{"compound": "KLuTa6Cl18", "space_group": "R3", "method": "r²SCAN", "hull distance [meV/atom]": 0.0, "energy of cohesion [eV/atom]": 4.69, "volumetric mass density [g/cm^3]": 5.05, "ΔHf (incl. SOC) [eV/atom]": -1.751}
{"compound": "CsPa2Br8", "space_group": "P-1", "method": "r2SCAN+rVV10", "hull distance [meV/atom]": 98, "energy of cohesion [eV/atom]": 4.08, "volumetric mass density [g/cm^3]": 4.68, "ΔHf (incl. SOC) [eV/atom]": -1.676}
{"compound": "LiScHfS4", "space_group": "Imma", "method": "r²SCAN", "hull distance [meV/atom]": 0.0, "energy of cohesion [eV/atom]": 5.34, "volumetric mass density [g/cm^3]": 4.02, "ΔHf (incl. SOC) [eV/atom]": -1.937}
{"compound": "Bi2AuPuO8", "space_group": "P-1", "method": "r2SCAN+U", "hull distance [meV/atom]": 79, "volumetric mass density [g/cm^3]": 9.21}
{"compound": "PbFe2Cl8", "space_group": "C2/m", "method": "r2SCAN+U+rVV10", "hull distance [meV/atom]": 64, "volumetric mass density [g/cm^3]": 3.25, "ΔHf (incl. SOC) [eV/atom]": -1.052}
{"compound": "ZnFeF5", "space_group": "P-1", "method": "r2SCAN+U", "hull distance [meV/atom]": 54, "volumetric mass density [g/cm^3]": 4.09}
{"compound": "Ba3PrInS6", "space_group": "R-3c", "method": "r2SCAN+rVV10", "remark": "4f levels left out", "hull distance [meV/atom]": 0.0, "volumetric mass density [g/cm^3]": 4.77}
{"compound": "NaTlThCl6", "space_group": "P-31c", "method": "r2SCAN+rVV10", "hull distance [meV/atom]": 58, "energy of cohesion [eV/atom]": 4.12, "volumetric mass density [g/cm^3]": 3.87, "ΔHf (incl. SOC) [eV/atom]": -2.130}
{"compound": "K6Ge2O7", "space_group": "P21/c", "method": "r²SCAN", "hull distance [meV/atom]": 0.0, "energy of cohesion [eV/atom]": 4.06, "volumetric mass density [g/cm^3]": 2.99}
{"compound": "Cs5PS4Cl2", "space_group": "Amm2", "method": "r2SCAN+rVV10", "hull distance [meV/atom]": 85, "energy of cohesion [eV/atom]": 3.39, "volumetric mass density [g/cm^3]": 3.28}
{"compound": "CsHgNpS3", "space_group": "Cmcm", "method": "r2SCAN+rVV10", "hull distance [meV/atom]": 20, "energy of cohesion [eV/atom]": 3.99, "volumetric mass density [g/cm^3]": 6.32, "ΔHf (incl. SOC) [eV/atom]": -1.356}
{"compound": "vanadium dioxide fluoride", "space_group": "P1", "method": "r²SCAN", "hull distance [meV/atom]": 30, "energy of cohesion [eV/atom]": 5.42, "volumetric mass density [g/cm^3]": 3.49}
{"compound": "C16H6N4O4", "space_group": "P21", "method": "r2SCAN+rVV10", "hull distance [meV/atom]": 483, "energy of cohesion [eV/atom]": 5.53, "volumetric mass density [g/cm^3]": 1.69}
{"compound": "beryllium monosulfide", "space_group": "P-3m1", "measured": "BeS (F-43m): cohesive energy 824 kJ/mol (heats of formation); BeS (cubic, F-43m): density 2.36 g/cm³ (298 K)", "method": "r2SCAN+rVV10", "hull distance [meV/atom]": 137, "energy of cohesion [eV/atom]": 4.58, "volumetric mass density [g/cm^3]": 2.16}
{"compound": "SrLaSe2F", "space_group": "P4/nmm", "method": "r2SCAN+rVV10", "hull distance [meV/atom]": 133, "energy of cohesion [eV/atom]": 5.34, "volumetric mass density [g/cm^3]": 5.10}
{"compound": "KGa3Cl8", "space_group": "C2/m", "method": "r2SCAN+rVV10", "hull distance [meV/atom]": 45, "energy of cohesion [eV/atom]": 3.19, "volumetric mass density [g/cm^3]": 2.53}
{"compound": "In3PO4", "space_group": "P63", "method": "r²SCAN", "hull distance [meV/atom]": 51, "energy of cohesion [eV/atom]": 4.39, "volumetric mass density [g/cm^3]": 5.03}
{"compound": "Sr9As4S15", "space_group": "R3m", "method": "r2SCAN+rVV10", "hull distance [meV/atom]": 0.0, "energy of cohesion [eV/atom]": 4.39, "volumetric mass density [g/cm^3]": 3.63}
{"compound": "RaCaMgP2", "space_group": "Cmc21", "method": "r2SCAN+rVV10", "hull distance [meV/atom]": 0.0, "energy of cohesion [eV/atom]": 3.77, "volumetric mass density [g/cm^3]": 4.32, "ΔHf (incl. SOC) [eV/atom]": -1.215}
{"compound": "K2AgAcF8", "space_group": "P-1", "method": "r²SCAN", "hull distance [meV/atom]": 73, "energy of cohesion [eV/atom]": 4.18, "volumetric mass density [g/cm^3]": 4.49, "ΔHf (incl. SOC) [eV/atom]": -2.916}
{"compound": "Ag2CuHgF6", "space_group": "P21/c", "method": "r2SCAN+U", "hull distance [meV/atom]": 27, "volumetric mass density [g/cm^3]": 7.03, "ΔHf (incl. SOC) [eV/atom]": -1.499}
{"compound": "Rb2Pb(OH)6", "space_group": "R-3", "method": "r²SCAN", "hull distance [meV/atom]": 0.0, "energy of cohesion [eV/atom]": 3.62, "volumetric mass density [g/cm^3]": 4.51, "ΔHf (incl. SOC) [eV/atom]": -1.240}
{"compound": "Rb2NpF6", "space_group": "Cmcm", "method": "r²SCAN", "hull distance [meV/atom]": 0.0, "energy of cohesion [eV/atom]": 4.87, "volumetric mass density [g/cm^3]": 5.52, "ΔHf (incl. SOC) [eV/atom]": -3.624}
{"compound": "Na2Fe2Cl7", "space_group": "P21", "method": "r2SCAN+U+rVV10", "hull distance [meV/atom]": 66, "volumetric mass density [g/cm^3]": 2.30}